Rb2Cr2NpS6 [C2/m, monoclinic] / DFT (r2SCAN) / electron band mass 1.60 mₑ
Ca4Si2Se7S [Pm] / r2SCAN+D3(BJ) / electron band mass 0.55 mₑ
BeAg2TiO4 [I-42m, tetragonal] / DFT (r2SCAN) / electron band mass 0.51 mₑ
C4O6 [P21/c, monoclinic] / r2SCAN+D3(BJ) / electron band mass 0.75 mₑ
K5BrO6 [C2/m, monoclinic] / DFT (r2SCAN) / electron band mass 0.67 mₑ
Cs3NbO2S2 [Imm2, orthorhombic], on the lattice of Cs3VO2S2 / DFT (r2SCAN) (remark: doubtful) / electron band mass 0.68 mₑ
Mg3Zn2Se2Te3 [Imm2, orthorhombic] / DFT (r2SCAN) / electron band mass 0.19 mₑ
Rb2SrI2Cl2 [I4/mmm, tetragonal] / r2SCAN+rVV10 / electron band mass 0.37 mₑ
KLi2LaSb2 [P-3m1] / r2SCAN+rVV10 / electron band mass 0.76 mₑ
K2NaTcO4 [I-4, tetragonal] / DFT (r2SCAN) / electron band mass 2.10 mₑ
BaSrV4N8 [P-31m, trigonal] / DFT (r2SCAN) / electron band mass 6.80 mₑ
MgTiSe3 [R-3, rhombohedral] / DFT-PBEsol (remark: doubtful: the gap is so narrow that the bands may be inverted) / electron band mass 0.91 mₑ
K2Eu(CO3)2 [R-3m] / DFT (r2SCAN) / electron band mass 0.71 mₑ
C16H16N2O4Zn [P2/c, monoclinic] / r2SCAN+rVV10 / electron band mass 5.10 mₑ
MgHgZnTe3 [Imm2, orthorhombic], +1.8% shear strain between [010] and [001] / TPSS / electron band mass 0.08 mₑ
Cs2CrCl4 [Cmce] / r2SCAN+U+rVV10 / electron band mass 1.90 mₑ
SrAlGaSe4 [Ama2, orthorhombic] / hybrid DFT (HSE06) / electron band mass 0.42 mₑ
iron disilicide [Cmce, orthorhombic] / DFT (r2SCAN) / electron band mass 3.70 mₑ
MgGe(BO3)2 [R-3, rhombohedral] / DFT (r2SCAN) / electron band mass 1.10 mₑ
Cs2MgCrS4 [Fddd, orthorhombic] / r2SCAN+rVV10 / electron band mass 7.90 mₑ
C7H5Cl2NS [P21/c, monoclinic] / r2SCAN+rVV10 / electron band mass 5.60 mₑ
ordered WSe0.5Te1.5 [Pmc21, orthorhombic] / hybrid DFT (HSE06) / electron band mass 0.47 mₑ
NiMn2Cl6 [C2/m] / r2SCAN+U+rVV10 / electron band mass 7.00 mₑ
NaAlH3 [Imm2, orthorhombic] / DFT (r2SCAN) / electron band mass 0.58 mₑ